PBEsol predicts that TiNbB2Cl2 (P3m1) has a unit cell volume (6 atoms) of 86.40 Å³.

PBE predicts that Ti2Pt2GeSi (Pmn21) has a cell volume of 185.3 Å³ and a number of formula units Z of 2.

LDA gives NiZn2Al6 (P-62m) a cell volume (Z = 1) of 131.3 Å³.

r2SCAN gives La2Ni3MnSn4 (P-4m2) (remark: not the ground state) a volume of the unit cell of 210.9 Å³ and a number of atoms in the cell of 10.

PET-OMat-S (machine-learned potential) predicts that TiTaNiAl9 (Fmm2) has a cell volume (48 atoms) of 745.8 Å³ and a volume per atom of 15.54 Å³.

r2SCAN predicts that LiScPdNi (F-43m) has a unit cell volume of 235.7 Å³, a number of formula units Z of 4 and a volume per atom of 14.73 Å³.

r2SCAN gives Ru4Ir (R-3m) a unit-cell volume (hexagonal axes, Z = 3) of 205.2 Å³.

r2SCAN+rVV10 gives Ru2IrO7 (C2/c) a volume of the conventional unit cell (Z = 4) of 418.4 Å³.

HSE06 predicts that CaIn2Zn2 (Fmmm) has a unit cell volume (Z = 4) of 459.7 Å³.

r2SCAN gives MgVO3 (C2/m) a volume of the conventional unit cell of 201.4 Å³ and a number of formula units Z of 4.

r2SCAN predicts that Mg3Ir8B6 (Fmmm) has a cell volume (68 atoms) of 879.2 Å³.

PBE predicts that W4Nb (I4/mmm) has a unit-cell volume (Z = 2) of 164.8 Å³.

r2SCAN gives Ba2InO3Br (P4/nmm) a cell volume V (Z = 2) of 283.3 Å³.

r2SCAN predicts that NiIrCu6 (P4/mmm) has a unit cell volume of 94.11 Å³ and a number of formula units Z of 1.

r2SCAN gives Fe2Co7Ni3 (Cm) a unit cell volume (24 atoms) of 260.6 Å³.

r2SCAN gives Sr3Sb4O13 (R3m) a unit cell volume (hexagonal axes) of 859.2 Å³, a number of formula units Z of 3 and a volume per atom of 14.32 Å³.

PBEsol gives Sc5In (P-62m) a volume of the conventional unit cell of 137.6 Å³ and a number of formula units Z of 1.

r2SCAN+rVV10 predicts that Cs6AgO2 (C2/m) has a unit cell volume (Z = 2) of 820.4 Å³ and a volume per atom of 45.58 Å³.

HSE06 gives PbZnSeTe (R3m) a unit cell volume (hexagonal axes, 24 atoms) of 813.8 Å³.

HSE06 gives Ni2PtPd (P4/mmm) a cell volume V of 54.22 Å³ and a number of formula units Z of 1.

LDA predicts that Ca2MgSbAs (Cmc21) has a conventional cell volume (Z = 4) of 506.3 Å³.

PET-MAD-S 1.6+D3(BJ) (machine-learned potential) predicts that Al3PAs2 (I-4m2) has a unit cell volume (12 atoms) of 261.3 Å³ and a volume per atom of 21.78 Å³.

r2SCAN gives ZnFeSb (P4/nmm) (remark: doubtful: a missing or small moment may come from starting with too little spin, or none) a unit cell volume of 97.64 Å³ and a number of atoms in the cell of 6.

PBEsol predicts that IrNiSi2 (Pmm2) has a cell volume (Z = 1) of 49.74 Å³.